Simulation summary

DFT (r2SCAN) gives LiTaS3 (space group Pnma) (no spin) a calculated Eg^dir of 1.05 eV.
HSE06@PBE predicts that ZnO (zinc(II) oxide) (ε_biax = +2.4% in the (0001) plane) has a calculated E_gap of 2.58 eV. Experimentally, unstrained ZnO (P63mc) has a band gap of 3.3 eV (298 K).
DFT (r2SCAN) gives VMo4GeB2 (space group I4/mcm) a heat of formation of -0.46 eV per atom.
DFT (r2SCAN) gives tetragonal Th2Ag intermetallic (space group I4/mcm) a phonon-limited resistivity along the most conductive direction at 300 K of 38.98 μΩ cm, a ratio of the largest to the smallest principal resistivity of 1.89, a r2SCAN electron-phonon resistivity at 77 K in the Ziman approximation of 12.95 μΩ cm, a phonon-limited temperature coefficient of resistivity α (r2SCAN, 300 K) of 0.34 % per K, a Drude momentum relaxation time at T = 300 K calculated with r²SCAN of 5.1 fs and a Drude plasma frequency calculated with r2SCAN of 4.11 eV.
DFT (r2SCAN) predicts that Ti2VH6 (space group I4/mmm) has a density ρ of 4.08 g/cm^3, a decomposition energy (negative if stable) of 5 meV/atom, an E_coh per atom of 3.57 eV per atom and a DOS at EF of 0.33 per eV per atom.
optB86b-vdW gives tetragonal NbTe4 (niobium tetratelluride) (space group P4/mcc) a density ρ of 6.82 g/cm^3 and a DOS at EF of 0.36 per eV per atom.
PBEsol, quasi-harmonic to first order gives orthorhombic Y2ScTc intermetallic (space group Pnma) a direction-averaged linear CTE at 300 K from PBEsol of 8.7 ppm/°C, an average αL (PBEsol, 300–1000 K) of 9.2 ppm/°C, a PBEsol Grüneisen parameter γ at 300 K of 1.00 and a PBEsol thermal pressure coefficient at 300 K of 1.67 MPa/K.
r2SCAN0 predicts that olivine-type lithium magnesium phosphate has a calculated E_gap of 8.98 eV.
r2SCAN+U gives tetragonal O6 Sb1 V2 (space group P42/mnm) a largest altermagnetic splitting between spin-up and spin-down bands of 0.13 eV, an average AM spin splitting of 0.026 eV and an energy of the lowest non-altermagnetic order relative to the lowest altermagnetic order of 0.6 meV per magnetic atom.
PET-MAD-S 1.6 (machine-learned potential) predicts that L12 scandium trialuminide (space group Pm-3m) (under 2.5 GPa pressure) has a lowest zone-centre optic mode frequency (negative when imaginary) of 248.9 cm^-1.
DFT (r2SCAN) gives Sc2Pt2Al (space group Immm) a calculated E_gap of 0.00 eV.
DFT (r2SCAN) predicts that LiFeS2 (space group P1) has a heat of formation of -0.91 eV per atom.
r2SCAN+rVV10 gives ThAsTe (space group I4/mmm) a density ρ of 8.85 g/cm^3, a decomposition energy (negative if stable) of -53 meV/atom, an E_coh per atom of 5.36 eV per atom and a DOS at EF of 0.27 per eV per atom.
MACE-MPA-0 (machine-learned potential) gives tetragonal barium zirconium telluride (Ba3Zr2Te7) (space group I4/mmm) a G_Hill of 15.97 GPa, a Hill Young's modulus EH of 42.43 GPa, a stiffness matrix element C11 of 74.85 GPa, a stiffness matrix element C12 of 23.04 GPa, a stiffness matrix element C13 of 27.93 GPa and a stiffness matrix element C33 of 64.13 GPa.
PBE+D3(BJ) predicts that a sheet of NbSe2 (space group P63/mmc) (2 layers) has a cleavage energy Ecl of 0.67 J m⁻².
DFT (r2SCAN) predicts that rhombohedral silver osmium oxide (AgOsO3) (space group R-3c) has a max. atomic moment of 1.02 Bohr magnetons, a magnetization of 0.00 T and an energy by which FM order is favored over the best competing order of -180 meV per magnetic atom.
GW (G₀W₀@PBE) gives rock-salt lithium chloride (space group Fm-3m) (under 6 GPa pressure) a calculated direct band gap of 9.937 eV. When LiCl (NaCl structure, Fm-3m) at ambient pressure is measured, the band gap is 9.4 eV.
DFT (r2SCAN) gives ScZnAl (space group Imma) a B0 of 93 GPa.
DD-r2SCANH with spin-orbit coupling gives trigonal lithium thorium nitride (Li2ThN2) (space group P-3) a smallest vertical gap relative to the band gap Eg, both from DD-r2SCANH of 0.14 eV.
DFT (r2SCAN) predicts that pyrite-type ruthenium disulphide (space group Pa-3) has a density ρ of 6.14 g/cm^3, a decomposition energy (negative if stable) of -413 meV/atom and an E_coh per atom of 4.77 eV per atom. Experiment gives RuS2 (Pa-3) a density of 6.14 g/cm³ (C2 type) and a cohesive energy of 4.88 eV per atom.
DFT (r2SCAN) predicts that tetragonal lithium hafnium tantalum oxide (Li2HfTaO4) (space group I-4m2) has a heat of formation of -2.54 eV per atom.
DFT (r2SCAN) predicts that the monoclinic As1 S1 Se2 Tl3(010) surface (space group Cm) (t_film = 14.4 Å) has an average nearest-neighbor distance of 2.630 angstrom, a separation of the film's two opposite outermost atomic planes of 13.61 angstrom and a minimum atomic pair distance r_min of 2.242 angstrom.
DFT (r2SCAN) gives rhombohedral hafnium tungsten carbide (HfWC2) (space group R-3m) a magnetization M of 0.00 μB/atom.
r2SCAN+U+rVV10 predicts that monoclinic cobalt titanium chloride (CoTiCl5) (space group C2/m) has a magnetization M of 0.00 μB/atom.